| Compound | Symmetry | Method | Result |
|---|---|---|---|
| orthorhombic In1 N2 Sc1 | Cmmm, no. 65 | PET-OMat-S (machine-learned potential) | volume of the conventional unit cell 393.4 Å³; number of formula units Z 8 |
| rhombohedral C4 Mo1 Nb2 V1 | R3m, no. 160 | HSE06 | unit cell volume (hexagonal axes) 245.8 Å³; number of atoms in the cell 24 |
| TaRu2Pt | I-4m2 | PBEsol | volume of the conventional unit cell (Z = 2) 116.9 Å³ |
| monoclinic Bi4 Ca1 Li8 Sr1 | P2/m, no. 10 | PBEsol | volume of the unit cell 327.0 Å³; number of formula units Z 1; volume per atom 23.36 Å³ |
| rhombohedral K1 S2 Zr1 | R3̄m, no. 166 | PBEsol | unit cell volume (hexagonal axes, Z = 3) 260.7 Å³ |
| hexagonal Mg7 Ti1 | P6̄m2, no. 187 | EAM (force field) | unit cell volume 173.7 Å³; number of formula units Z 1 |
| trigonal Cr1 Mo1 N5 W3 | P3m1, no. 156 | PBEsol | unit-cell volume 96.75 Å³; number of formula units Z 1 |
| cubic Ge1 Ir1 Mo1 | F4̄3m, no. 216 | HISS+SOC | conventional cell volume 200.5 Å³; number of atoms in the cell 12 |
| KNaAl2S4 | P21 | r2SCAN+rVV10 | cell volume V 366.7 Å³; number of formula units Z 2 |
| tetragonal Li1 Sb1 Se4 Zn2 | I4̄2m, no. 121 | PBEsol | cell volume (16 atoms) 403.9 Å³; volume per atom 25.25 Å³ |
| InGaN2 | P3m1 | PBEsol | unit cell volume (4 atoms) 53.41 Å³ |
| triclinic K1 Mo1 S2 | P1̄, no. 2 | r2SCAN | cell volume V (Z = 4) 312.5 Å³ |
| trigonal N3 Ti2 Zr1 | P3̄m1, no. 164 | PBEsol | unit cell volume 60.86 Å³; number of formula units Z 1; volume per atom 10.14 Å³ |
| tetragonal Ca1 Ir2 Pb7 | I4/mmm, no. 139 | r2SCAN | unit-cell volume (20 atoms) 524.7 Å³ |
| tetragonal Au2 In1 La1 Zn1 | P4/nmm, no. 129 | PBEsol | volume of the conventional unit cell (Z = 2) 220.5 Å³ |
| monoclinic Be35 O36 Tc1 | Cm, no. 8 | r2SCAN | unit cell volume (144 atoms) 1014 Å³; volume per atom 7.040 Å³ |